DFT results

Formula & Symmetry & Method & Remark & net moment m per formula unit [μB] \\
\hline
cubic ThAl₂ & Fd-3m & r2SCAN & - & 0.00 \\
Zr6Tc5Pt & Immm & r2SCAN & - & 0.00 \\
cubic CaCu₃Sn₄O₁₂ & Im-3 & r²SCAN+U & - & 3.0 \\
LaAl2Ge2 & R-3m & PBE & - & 0.00 \\
cubic ScTiMn₄ & F-43m & r²SCAN+rVV10 & doubtful; another spin order may be lower & 3.48 \\
orthorhombic KSrTiRuO₆ & Pmmm & r2SCAN & - & 0.00 \\
trigonal FeCo₉Pt₂ & P3m1 & HSE06 & doubtful: the cell isn't fully relaxed; another spin order may be lower & 21.88 \\
ilmenite cobalt metatitanate & - & revPBE+D3 & D3 may have made this false; in its own antiferromagnetic order & 0.00 \\
triclinic Cr₂SnV₃(PO₄)₆ & P1 & r²SCAN+U & - & 9.0 \\
hexagonal CaMg₂GaN₃ & P6₃/mmc & r2SCAN & - & 0.00 \\
trigonal VZrSSe₃ & P3m1 & PBE+D3(BJ) & another spin order may be lower & 1.02 \\
orthorhombic MgCuVO₄ & Cmcm & r2SCAN & - & 0.00 \\
MnCo3Se4 & P-43m & HSE06 & other calculations of this phase find no net moment & 14.0 \\
orthorhombic NaCu₂NbS₄ & Ama2 & r²SCAN+rVV10 & - & 0.00 \\
tetragonal Ti₄WCu₃ & P4/mmm & LDA & doubtful: the smearing may have much effect on the result; another spin order may be lower & 0.85 \\
orthorhombic RbAu₃Ge₂ & Pmmn & r2SCAN & - & 0.00 \\
Ruddlesden-Popper barium orthoplumbate & - & r²SCAN+rVV10 & - & 0.00 \\
AlVTe4 & P-6m2 & LDA & another spin order may be lower & 0.76 \\